DFT results

formula & space group & system & theory & remark & result \\
\hline
tetragonal NbMoGa$_{6}$ & P4/mmm & - & r²SCAN+rVV10 & - & V/N 15.2 A^3/atom \\
monoclinic C$_{6}$H$_{6}$N$_{6}$S & P2$_{1}$/c & - & r²SCAN+rVV10 & - & C–H nearest-neighbor distance 1.08 Å; N–N nearest-neighbor distance 1.31 Å; C–N nearest-neighbor distance 1.35 Å; C–S nearest-neighbor distance 1.73 Å \\
crystalline AlMo on amorphous ZrO2 & - & - & DFT-r2SCAN & a learned potential made the glass & work function Φ of the detached electrode 4.047 eV; ideal work of separation with unrelaxed surfaces 2.708 J/m² \\
rhombohedral Li$_{2}$AgRhBr$_{6}$ & R3 & - & DFT-r2SCAN & - & ΔE$_{f}$ -0.98 eV atom⁻¹ \\
triclinic Ag$_{2}$Te$_{4}$O$_{11}$ & P-1 & holes in the valence band & r²SCAN with spin–orbit coupling & The holes are so heavy that they may hop rather than move in bands, which the calculation assumes & Seebeck coefficient α for a doping density of 1e+18/cm³ at room temperature 744 μV K⁻¹; Seebeck coefficient α for a doping density of 1e+19/cm³ at room temperature 546 μV K⁻¹; Seebeck coefficient α for a doping density of 1e+20/cm³ at room temperature 347 μV K⁻¹; Seebeck coefficient α for a doping density of 1e+21/cm³ at room temperature 141 μV K⁻¹ \\
tetragonal Ni$_{9}$GeSb$_{2}$ & P4/mmm & -1% strain applied along the [001] axis & PET-OMat-S (machine-learned potential) & - & V/N 12.3 A^3/atom \\
Zn2Ga2O5 & R3m & - & DFT-HSE06 & - & calculated minimum direct band gap 3.01 eV; calculated band-gap energy (incl. SOC) 3.00 eV; calculated density 5.91 g/cm³; energy relative to competing phases 91 meV per atom \\
Ba2TiOF6 & Cc & - & DFT-r2SCAN & - & peak electromechanical coupling k² of the shear thickness mode 4.6 %; maximum e$_{31}$,f of a clamped film 0.41 C/m2; largest energy harvesting figure of merit e$_{31}$,f²/ε 1.5 GPa \\
monoclinic CuAsO$_{4}$ & C2/m & interstitial arsenic (As$_\text{i}$) & r²SCAN+rVV10 with HSE06 band edges & - & number of singly occupied orbitals in the +5 charge state 0.00; number of singly occupied orbitals in the +4 charge state 1; number of singly occupied orbitals in the +3 charge state 0.00 \\
tetragonal HfZrZnAl & I-4m2 & - & DFT-r2SCAN & - & C$_{abs}$/V of a small sphere in water (400–700 nm) 16 μm²/μm³; C$_{abs}$/V of a small sphere in water (700–1350 nm) 6.0 μm²/μm³ \\
YScCSe & P-3m1 & - & DFT-r2SCAN & - & electric field gradient V$_{zz}$ at Se 5.34 ×10²¹ V/m²; EFG asymmetry parameter η at the Se site 0.00 \\
LaBiSb & Cmcm & - & r²SCAN+rVV10 & - & unscreened free-electron (Drude) plasma energy 4.99 eV; smallest eigenvalue of the unscreened plasma frequency tensor 2.82 eV; lowest plasmon energy 13.98 eV; solar absorptance at zero transmittance 44 %; daylight transmittance of a 10 nm film 24 %; spectral width of the indefinite-permittivity range 0.00 eV \\